First-principles data

compound, symmetry, system, functional, result
strontium gallium oxide (SrGa₂O₄), P2₁/c, "Cl on the O site (Cl_O), Wyckoff position 4e at (0.15, 0.24, 0.08)", HSE06 hybrid DFT, transition level above valence band (+1/-1) 4.30 eV; transition level below conduction band (+1/-1) 0.64 eV
InSb₄F₁₃, I-4, -, r2SCAN meta-GGA, "electrons per atom (filled shells, Sb 5p) 1.2; band centre from the valence band top (filled shells, Sb 5p) -4.41 eV; electrons per atom (filled shells, F 2p) 5.6; band centre from the valence band top (filled shells, F 2p) -4.09 eV"